Q: What does r2SCAN give for SnGa₃Co₄ in #166?
A: The Fermi-level DOS including spin-orbit effects is 0.28 per eV per atom.

Q: What does r2SCAN give for Ti2Ir3In2 in R-3m?
A: The Fermi-level DOS including spin-orbit effects is 0.38 per eV per atom.

Q: What does r2SCAN give for NiPrSb₂ in #129?
A: The Fermi-level DOS including spin-orbit effects is 0.57 per eV per atom.

Task: estimate the r2SCAN result for Pt₂Fe₂V in #12.
Answer: Fermi-level DOS including spin-orbit effects 0.65 per eV per atom and cohesive energy Ec including the spin-orbit interaction 5.19 eV/atom

Task: estimate the r2SCAN result for Co₂Fe₇Hf₃ in #166.
Answer: Fermi-level DOS including spin-orbit effects 0.66 per eV per atom and cohesive energy Ec including the spin-orbit interaction 5.14 eV/atom

Q: What does r2SCAN give for Zn₅PtLa₂ in #63?
A: The Fermi-level DOS including spin-orbit effects is 0.56 per eV per atom and the cohesive energy Ec including the spin-orbit interaction is 3.09 eV/atom.

Task: estimate the r2SCAN result for PdSrSbO₆ in #149.
Answer: Fermi-level DOS including spin-orbit effects 0.58 per eV per atom

Q: What does r2SCAN give for La₂C₂Te in #15?
A: The Fermi-level DOS including spin-orbit effects is 0.17 per eV per atom.

Q: What does r2SCAN give for IrNiGe₂ in #31?
A: The Fermi-level DOS including spin-orbit effects is 0.17 per eV per atom.

Q: What does r2SCAN+rVV10 give for TaNi2TeSe in Pnma?
A: The Fermi-level DOS including spin-orbit effects is 0.53 per eV per atom.

Task: estimate the r2SCAN result for ZrU₃C₄ in #13.
Answer: Fermi-level DOS including spin-orbit effects 1.00 per eV per atom

Q: What does r2SCAN give for GaIr₅Sc₂Si₂ in #127?
A: The Fermi-level DOS including spin-orbit effects is 0.26 per eV per atom.

Task: estimate the r2SCAN result for AlIrNiTa in #119.
Answer: Fermi-level DOS including spin-orbit effects 0.08 per eV per atom and cohesive energy Ec including the spin-orbit interaction 6.17 eV/atom

Task: estimate the r2SCAN+rVV10 result for IrPtTe₄ in #10.
Answer: Fermi-level DOS including spin-orbit effects 0.24 per eV per atom

Q: What does r2SCAN+rVV10 give for U₂AgTl₂Se₆ in #12?
A: The Fermi-level DOS including spin-orbit effects is 0.17 per eV per atom.

Q: What does r2SCAN give for BiZnMg₆ in #38?
A: The Fermi-level DOS including spin-orbit effects is 0.41 per eV per atom.